DFT results

Calculations on Sr2Pt3 (Cmce, #64) with r2SCAN yield an enthalpy of formation of -0.94 eV per atom.
With r2SCAN, we obtain for K4IO6 (R-3c, #167) a magnetic moment on the oxygen atom of 0.15 μ_B.
With HSE06+SOC, we obtain for conduction electrons in Ba3V4O13 (C2/c, #15) (remark: The electrons are so heavy that they may hop rather than move in bands, which the calculation assumes) a thermoelectric power at 600 K and a carrier density of 1e+18 cm⁻³ of -754 uV/K, a thermoelectric power at 600 K and a carrier density of 1e+19 cm⁻³ of -555 uV/K, a thermoelectric power at 600 K and a carrier density of 1e+20 cm⁻³ of -356 uV/K and a thermoelectric power at 600 K and a carrier density of 1e+21 cm⁻³ of -147 uV/K.
Calculations on Y3MgN (R-3c) with r2SCAN yield an ε1 at 633 nm of 4.2 and an ε2 at 633 nm of 16.
Calculations on conduction electrons in zinc peroxide (Pa-3, #205) with r2SCAN+SOC yield a maximum power factor per unit relaxation time (PF/τ) at 300 K of 46 ×10¹⁰ W/(m K² s), a maximum power factor per unit relaxation time (PF/τ) at 600 K of 67 ×10¹⁰ W/(m K² s) and a maximum power factor per unit relaxation time (PF/τ) at 900 K of 80 ×10¹⁰ W/(m K² s).
Calculations on MgCr2Sb2(PO4)4 (P-1, #2) with r2SCAN+U yield a C11 of 114 GPa, a C12 of 28.8 GPa, a C13 of 34.7 GPa, a C22 of 149 GPa, a C23 of 45.5 GPa and a C33 of 79.7 GPa.
With HSE06, we obtain for ScInGa2O6 (Cm, #8) a calculated largest gap near EF of 3.821 eV and a calculated energy gap between occupied and unoccupied states of 3.821 eV.
With r2SCAN, we obtain for the Mössbauer hyperfine parameters of 151Eu in NaEuCr2O8 (I-4m2, #119) a δIS (Eu, rel. to EuF3) of 0.8 mm/s.
With r2SCAN, we obtain for Na3Mn3USe8 (R-3m, #166) a magnitude of the spin contribution to the manganese magnetic moment in the presence of SOC of 4.13 μ_B, a magnitude of the spin contribution to the uranium magnetic moment in the presence of SOC of 1.30 μ_B and a net spin moment with SOC of 13.96 μB per formula unit.
With r2SCAN+rVV10, we obtain for Ti3Ge(100) on an InBr(010) substrate (remark: this method failed a lab check: work of separation) a work of separation of 1.53 J/m2.
Calculations on MgAg5Hg2 (Pbam) with r2SCAN yield a shear elastic modulus of 24 GPa and an E of 66 GPa.
Calculations on Nb on Ti's site in BaTi2F10 (C2/c) with r2SCAN with HSE06 band edges (remark: further charges may be stable) yield an emission bandwidth at 300 K for hole capture by a center of charge 0 of 0.62 eV.
With r2SCAN, we obtain for La6CoIrPt2 (R3, #146) a plasma energy of 1.88 eV, a root mean square (RMS) electron velocity on the Fermi surface of 2.47 ×10⁵ m/s, a ρ0 × λ of 37.3 ×10⁻¹⁶ Ω m², a minimum plasma frequency of 1.83 eV, a highest plasma frequency ωp in any direction of 1.98 eV and a ρ × λ (best axis) of 35.4 ×10⁻¹⁶ Ω m².
With r2SCAN, we obtain for the In5Te2SeS2(11-20) surface (R-3m, #166) (t_film = 6.2 Å) a mean nearest-neighbour distance of 2.758 Å, an extent of the slab's atomic coordinates along the surface normal of 4.653 Å and a shortest interatomic distance of 2.590 Å.
With r2SCAN+U, we obtain for TiVO4 (Pm) an average electron effective mass of 1.80 m₀.
With r2SCAN+rVV10, we obtain for the rhombohedral antimony triiodide(0001) surface (top layer 3 I, then 2 Sb) a cleavage energy Ecl of 13.5 meV/Å^2 and a tensile surface stress τ averaged over in-plane directions of 0.0 N/m.
With HSE06, we obtain for arsenic trioxide (P4_2/n, #86) a calculated bandgap of 4.70 eV. As measured, As2O3 (phase not stated) has a band gap of 4.0 eV (approximate value).
Calculations on Mn_Mo in NdMoO4Br (P-1, #2) (Wyckoff position 2i (0.23, 0.82, 0.13)) with r2SCAN with HSE06 band edges yield an emission FWHM at 300 K for electron capture in charge state 0 of 0.65 eV.
Calculations on IrAg7 (Fm-3m) with SevenNet-l3i5 (machine-learned potential) yield a polycrystalline shear modulus in the Voigt-Reuss-Hill approximation of 30.79 GPa, a VRH Young's modulus of 84.67 GPa, a C11 of 137.7 GPa, a C12 of 100.5 GPa, a C44 of 43.14 GPa and a polycrystalline Poisson's ratio ν (Hill average) of 0.375.
With r2SCAN, we obtain for Sn_Sc in glassy Sc40O60 (mean across sites) (remark: the same calculation in HSE06 failed its lab check; a learned potential made the glass) an ε(0/+1) − Ev of 3.42 eV, an ε(-1/0) − Ev of 2.42 eV and an ε(-1/+1) − Ev of 2.92 eV.
With PBEsol, we obtain for In3Al2GaSb6 (C2/m) an average volume per atom of 25.2 Å³ per atom.
Calculations on SrMgPt2Sn (I-4m2, #119) with r2SCAN yield an unscreened plasma energy of the conduction electrons of 5.13 eV, a minimum Drude plasma frequency over polarization directions of 4.66 eV, a lowest-energy plasmon of 12.29 eV, a −Re(ε)/Im(ε) at a wavelength of 633 nm of 0.82, an αs (opaque sample) of 38 % and a VLT (10 nm film) of 46 %.
With r2SCAN, we obtain for Co5Ir (C2/m, #12) a plasma energy of 6.13 eV, a root mean square (RMS) electron velocity on the Fermi surface of 4.85 ×10⁵ m/s, a ρ0 × λ of 7.34 ×10⁻¹⁶ Ω m², a minimum plasma frequency of 5.95 eV, a highest plasma frequency ωp in any direction of 6.31 eV and a ρ × λ (best axis) of 6.55 ×10⁻¹⁶ Ω m².
Calculations on CaGdNi2P2 (P6_3/mmc, #194) with r2SCAN yield a L* (CIELAB colour) of 74, an a* (CIELAB colour) of -4, a CIE b* of 10 and a C* of 11.